Computed values

* niobium dioxide fluoride in Cc: r2SCAN meta-GGA elastic constant (C44) 55.4 GPa, elastic constant (C55) 37.3 GPa, elastic constant (C66) 69.1 GPa, elastic constant (C15) 14.4 GPa, elastic constant (C25) -17.5 GPa, elastic constant (C35) -5.7 GPa
* Ca2 H4 Pt1 in Pmmn: r2SCAN meta-GGA elastic constant (C44) 21.1 GPa, elastic constant (C55) 41.1 GPa, elastic constant (C66) 29.5 GPa
* Ta4FeCo in I422: r2SCAN meta-GGA elastic constant (C11) 301 GPa, elastic constant (C12) 147 GPa, elastic constant (C13) 172 GPa, elastic constant (C33) 353 GPa, elastic constant (C44) 68.6 GPa, elastic constant (C66) 70.8 GPa
* Hf1 Ta2 Te6 in C2/m: r2SCAN+rVV10 elastic constant (C46) 12.7 GPa
* Ba2 Ir3 O8 in C2/m: r2SCAN meta-GGA elastic constant (C46) 0.6 GPa
* C26H24CoN2O12 in P-1: r2SCAN+rVV10 elastic constant (C44) 20.3 GPa, elastic constant (C55) 4.4 GPa, elastic constant (C66) 4.7 GPa, elastic constant (C14) 0.6 GPa, elastic constant (C15) -2.3 GPa, elastic constant (C16) -0.6 GPa
* Ca2 Ge3 Pt4 Zn1 in P-4m2: r2SCAN meta-GGA (remark: elastically unstable) elastic constant (C11) 142 GPa, elastic constant (C12) 81.1 GPa, elastic constant (C13) 119 GPa, elastic constant (C33) 171 GPa, elastic constant (C44) 36.0 GPa, elastic constant (C66) -12.8 GPa
* Ba4InTaO8 in Cmmm: r2SCAN meta-GGA elastic constant (C44) 42.9 GPa, elastic constant (C55) 65.5 GPa, elastic constant (C66) 45.1 GPa
* As2 Sb1 Sc6 Te3 in C2/m: r2SCAN meta-GGA elastic constant (C11) 152 GPa, elastic constant (C12) 29.4 GPa, elastic constant (C13) 34.9 GPa, elastic constant (C22) 135 GPa, elastic constant (C23) 57.7 GPa, elastic constant (C33) 128 GPa
* Pt1 Rh3 Zn4 in P4/mmm: r2SCAN meta-GGA elastic constant (C11) 265 GPa, elastic constant (C12) 166 GPa, elastic constant (C13) 161 GPa, elastic constant (C33) 271 GPa, elastic constant (C44) 109 GPa, elastic constant (C66) 111 GPa
* As1 P1 V1 W1 in Pmn21: r2SCAN meta-GGA elastic constant (C11) 223 GPa, elastic constant (C12) 96.1 GPa, elastic constant (C13) 100 GPa, elastic constant (C22) 260 GPa, elastic constant (C23) 123 GPa, elastic constant (C33) 311 GPa
* Ta4Pt5Zn in P4/mmm: r2SCAN meta-GGA elastic constant (C11) 466 GPa, elastic constant (C12) 108 GPa, elastic constant (C13) 170 GPa, elastic constant (C33) 393 GPa, elastic constant (C44) 141 GPa, elastic constant (C66) 58.3 GPa
* CoAu3Al6 in P3m1: r2SCAN meta-GGA elastic constant (C11) 205 GPa, elastic constant (C12) 107 GPa, elastic constant (C13) 76.3 GPa, elastic constant (C33) 229 GPa, elastic constant (C44) 60.1 GPa, elastic constant (C14) 16.8 GPa
* Mg5 Pd6 Y1 in P2/m: r2SCAN meta-GGA elastic constant (C44) 46.7 GPa, elastic constant (C55) 4.5 GPa, elastic constant (C66) 51.0 GPa, elastic constant (C15) -0.4 GPa, elastic constant (C25) 0.8 GPa, elastic constant (C35) -0.3 GPa
* Ba1 Ga1 Pd2 in R-3m: r2SCAN meta-GGA elastic constant (C11) 102 GPa, elastic constant (C12) 56.8 GPa, elastic constant (C13) 35.7 GPa, elastic constant (C33) 83.3 GPa, elastic constant (C44) 14.0 GPa, elastic constant (C14) 2.4 GPa
* Bi1 Ca2 Mg1 Sb1 in Cmc21: r2SCAN+rVV10 elastic constant (C44) 19.3 GPa, elastic constant (C55) 32.1 GPa, elastic constant (C66) 35.9 GPa